{"formula": "Rb2AcPuS4", "sg": "P2/m", "xc": "HSE06", "computed least direct gap [eV]": 2.48}
{"formula": "MgLi2SiS4", "sg": "No. 31", "case": "temperature: 300", "xc": "PBEsol", "lattice thermal conductivity along c at 300 K by the Boltzmann equation in PBEsol [W/(m K)]": 8.61}
{"formula": "Cu2Si", "sg": "Immm", "xc": "r2SCAN", "wavelength (dip in reflectance) [nm]": 620, "reflectance (dip in reflectance) [%]": 64}
{"formula": "Mg2BaAs2O8", "sg": "No. 148", "xc": "HSE06", "formation energy [eV per atom]": -2.26}
{"formula": "P substituting for As at the Pd(001)/GaAs(001) interface", "case": "sheet concentration of 0.78×10¹⁴ atoms/cm²", "xc": "r2SCAN", "remark": "an idealized interface; this method failed its lab check on Si and Ge", "segregation energy (from the interior of GaAs) [eV]": -0.05, "shift of the electron barrier (doped less clean) [eV]": -0.01}
{"formula": "V2La5O12", "sg": "No. 5", "xc": "PBEsol+U", "remark": "signs depend on the cell's orientation", "piezoelectric strain coefficient (d34) [pC/N]": 16.9, "piezoelectric strain coefficient (d36) [pC/N]": -4.7}
{"formula": "C11H6Li2N6O", "sg": "No. 46", "xc": "r2SCAN+rVV10", "formation energy [eV per atom]": -0.07}
{"formula": "MoScCa2O6(001)", "sg": "No. 14", "case": "terminated by 2 O, with ScMo beneath, from the bulk band edges", "xc": "r2SCAN+U", "surface ionization energy [eV]": 4.47}